DFT results

At the HSE06 level, V₂P₃ (space group C2/m) shows a calculated VBM–CBM gap of 0.00 eV.
At the HSE06 level, Cs₂VBr₄ (space group I4/mmm) shows a calculated VBM–CBM gap of 3.79 eV.
According to BEEF-vdW, Nb₂Re₂S₅Te₃ (space group P3m1) (+2% (0001) biaxial strain, out-of-plane dimension fixed) has a calculated VBM–CBM gap of 0.00 eV.
At the HSE06 level, MgPd₆Ga (space group P4/mmm) shows a calculated VBM–CBM gap of 0.00 eV.
At the r2SCAN level, Ti₃BBi (space group Cmcm) shows a calculated VBM–CBM gap of 0.00 eV.
According to HSEsol, LiN₃ (space group R-3m) (+2.25% shear, axes [0001] and [1-100]) has a calculated VBM–CBM gap of 4.69 eV.
According to r2SCAN, ZrTiCr₄ (space group P-3m1) has a calculated VBM–CBM gap of 0.00 eV.
According to HSE06+D3, CuZn₂GaTe₄ (space group I-42m) has a calculated VBM–CBM gap of 1.87 eV.
According to HSE06, Ra₂CrH₆ (space group Fm-3m) has a calculated VBM–CBM gap of 0.00 eV.
At the HSE06 level, TlAsP₂Se₆ (space group P2₁) (lattice parameters set to TlAsP₂S₆ values) shows a calculated VBM–CBM gap of 1.28 eV.
At the HSE06 level, RhSbSe (space group P2₁3) shows a calculated VBM–CBM gap of 1.21 eV.
At the LDA level, Ga2SeS (space group P63mc) shows a calculated VBM–CBM gap of 1.10 eV.
At the r2SCAN level, KNa11Rh6F36 (space group R3) shows a calculated VBM–CBM gap of 0.50 eV.
At the HSEsol level, In₃Ga₂P₄As (space group I-4m2) shows a calculated VBM–CBM gap of 1.33 eV.
According to HSE06, NaCuTiF₆ (space group P312) has a calculated VBM–CBM gap of 2.46 eV.
According to GW (G0W0@r2SCAN), C₅H₃Br₂N (space group Fmm2) has a calculated VBM–CBM gap of 5.95 eV.